Simulation summary

## ScTi₂Pd₈ (No. 12)
r²SCAN results
occupation n_3d per Sc atom: 1.7
occupied Sc 3d band center relative to the Fermi level: -2.59 eV
occupation n_3d per Ti atom: 2.7
occupied Ti 3d band center relative to the Fermi level: -2.52 eV
occupation n_4d per Pd atom: 9.3
occupied Pd 4d band center relative to the Fermi level: -3.21 eV

## La5CuAg4 (P4/mmm)
r²SCAN results
occupation n_5d per La atom: 2.3
occupied La 5d band center relative to the Fermi level: -1.72 eV
occupation n_4f per La atom: 0.2
occupied La 4f band center relative to the Fermi level: -1.43 eV
occupation n_3d per Cu atom: 9.7
occupied Cu 3d band center relative to the Fermi level: -2.99 eV